Calculated properties

With DFT-r2SCAN, we obtain for BSb (F-43m) a conventional cell volume (Z = 4) of 145.3 Å³.